First-principles data

vdW-DF-cx run on C1b MnPtSn finished: formation enthalpy = -0.26 eV atom⁻¹
r2SCAN run on Mn0.75Cr0.25Si in P2_13, No. 198, disordered solid solution finished: formation enthalpy = -0.29 eV atom⁻¹
SCAN run on Ca2BiSb2 in Immm, No. 71, (100) in-plane biaxial strain of -1.2% finished: calculated bandgap energy = 0.00 eV
r2SCAN+rVV10 run on ordered Ba0.5Ca0.5As in P-62m, No. 189 finished: average Ba Bader charge = 1.29 e, average Ca Bader charge = 1.43 e, average As Bader charge = -1.36 e
PBEsol run on Ca2Au3 in P-3m1, No. 164, with the lattice vectors of Ca2Cu3 finished: c-axis resistivity–mean free path product = 24.94 10⁻¹⁶ Ω m²
r2SCAN run on Sr3ScTi2O9 in P-3m1, No. 164 finished: magnetic moment per atom = 0.07 μB per atom
r2SCAN+U+rVV10 run on Rb2KTiBr6 in Pmmn, No. 59 finished: EFG V_zz (Rb) = 1.57 ×10²¹ V/m², EFG asymmetry parameter η at the Rb site = 0.25, Rb quadrupolar coupling constant C_Q (absolute value) = 5.06 MHz, highest nuclear quadrupole resonance frequency of rubidium = 2.55 MHz, EFG V_zz (K) = 0.71 ×10²¹ V/m², EFG asymmetry parameter η at the K site = 0.58
r2SCAN+rVV10 run on Cd(OH)Cl in P63mc, (10-10) surface finished: E_vac − E_VBM = 7.28 eV
r2SCAN run on Sc2RhZn in P4/mmm, No. 123 finished: shear modulus μ = 45.6 GPa, modulus of elasticity in tension = 120 GPa, Poisson's ratio = 0.31, D_calc = 6.12 g/cc, bulk modulus (K) = 107 GPa, universal anisotropy factor A_U = 0.65
r2SCAN run on LaMgPdCu in R3m, No. 160 finished: La 5d PDOS at E_F (states/eV/La atom) = 1.01, La 4f PDOS at E_F (states/eV/La atom) = 0.098, Pd 4d PDOS at E_F (states/eV/Pd atom) = 0.12, Cu 3d PDOS at E_F (states/eV/Cu atom) = 0.059
HSE06 run on Ni13Fe2O16 in C2/m, No. 12 finished: formation enthalpy = -1.50 eV atom⁻¹
r2SCAN run on Pt2CrAl in I4/mmm, No. 139 finished: distance between the nearest platinum and aluminum atoms = 2.69 Å, distance between the nearest platinum and chromium atoms = 2.69 Å